Calculated properties

Calculations on BaZnH4 (No. 62) with r2SCAN yield a net magnetic moment of 0.00 μB per formula unit.
Calculations on magnesium aluminum oxide spinel (No. 227) with PBE0 yield a total spin moment per formula unit of 0.00 μB.
Calculations on Sr2YFeO6 (No. 225) with PBEsol (remark: not the ground state) yield a total spin moment per formula unit of 3.0 μB.
Calculations on W2Fe5Al3 (No. 87) with r2SCAN yield a total magnetic moment per formula unit of 0.00 μ_B.
With r2SCAN, we obtain for Rb2Pa3UO12 (R-3m) a magnetic moment of 0.74 μB/formula unit.
Calculations on VPd3 (No. 69) with LDA yield a magnetic moment of 0.00 μB/formula unit.
With r²SCAN+D4, we obtain for Si2H6Cl (No. 1) a net moment of 0.00 μB/formula unit.
With PBEsol+SOC, we obtain for MgCr5O8 (F-43m) (remark: another spin order may be lower) a total spin moment of 15.98 μB per formula unit.
With optB86b-vdW, we obtain for Rh3Se4 (No. 12) a magnetic moment of 0.00 μB/formula unit.
With AM05, we obtain for CeRu2Si2 (No. 139) a total magnetic moment per formula unit of 0.00 μ_B.
With r2SCAN, we obtain for calcium dioxide (No. 205) a net magnetic moment of 0.00 μB per formula unit.
With r2SCAN, we obtain for Eu2GeSe4 (P21) a net magnetic moment of 14.0 μB/formula unit.
Calculations on cubic indium zinc sulfide with r²SCANh yield a magnetic moment per formula unit of 0.00 μB.
With r2SCAN, we obtain for Fe2Ni3Zn (No. 65) a magnetic moment per formula unit of 8.02 μB.
With r2SCAN, we obtain for U4Ni2C5 (No. 47) a total magnetic moment per formula unit of 0.00 μB.
With HISS, we obtain for Co3CuIn2 (No. 156) (remark: another spin order may be lower) a total magnetic moment per formula unit of 6.01 μB.
Calculations on K5Ga2O5(NO3) (No. 190) with r2SCAN yield a magnetic moment per formula unit of 0.00 μB.
With r²SCAN+rVV10, we obtain for C18H22CuN4O6 (No. 2) a magnetic moment per formula unit of 1.00 μB.
With r2SCAN, we obtain for Hf3Si21N32 (No. 174) a net magnetic moment of 0.00 μB per formula unit.
Calculations on CaGd2InS (P4/mmm) with MS0 (remark: not the ground state) yield a total magnetic moment per formula unit of 14.95 μB.
Calculations on CsAcZr2O6 (No. 51) with r2SCAN yield a total magnetic moment of 0.00 μB/formula unit.
Calculations on MnNi7 (No. 139) with PBEsol (remark: another spin order may be lower) yield a total spin moment of 7.39 μB per formula unit.
With r2SCAN, we obtain for FePdAl2 (No. 225) a magnetic moment of 0.00 μB/formula unit.
Calculations on SrRuCoO6 (No. 162) with EV93 (remark: another spin order may be lower) yield a total spin moment of 1.79 μB per formula unit.